compound	space group	functional	result
Hf₂MoCN₂	P3m1	GGA-PBEsol	unit-cell volume 66.73 Å³; number of atoms in the cell 6
CaCu$_{4}$Au	F$\bar{4}$3m	r2SCAN meta-GGA	cell volume V (Z = 4) 355.4 Å³; volume per atom 14.81 Å³
Pt4AsTe3	R-3m	r2SCAN meta-GGA	conventional cell volume (hexagonal axes) 1103 Å³; number of formula units Z 6
In$_{2}$GeSTe$_{2}$	P3m1	SevenNet-0 (machine-learned potential)	cell volume V 170.9 Å³; number of formula units Z 1
MgSc2C2	P-6m2	GGA-PBE	volume of the conventional unit cell 78.71 Å³; number of formula units Z 1
La$_{5}$MnOs$_{3}$O$_{16}$	P$\bar{1}$	r2SCAN+U	unit-cell volume (Z = 1) 325.2 Å³
LiHTeO4	Pc	r2SCAN+D4	cell volume (Z = 2) 149.4 Å³; volume per atom 10.67 Å³
Al$_{3}$GeTe$_{2}$	P3m1	r2SCAN meta-GGA	unit-cell volume (6 atoms) 175.7 Å³
antimonselite (Sb$_{2}$Se$_{3}$)	-	r2SCAN+D3(BJ)	unit cell volume (Z = 4) 551.7 Å³
La$_{4}$AsSe$_{3}$	I4/mmm	r2SCAN+rVV10	conventional cell volume 454.4 Å³; number of formula units Z 2
NbNi$_{2}$Si$_{2}$	Fmmm	SevenNet-0 (machine-learned potential)	volume of the unit cell (Z = 4) 263.5 Å³
La2AuZn	P4/mmm	GGA-PBE	unit cell volume (Z = 1) 107.5 Å³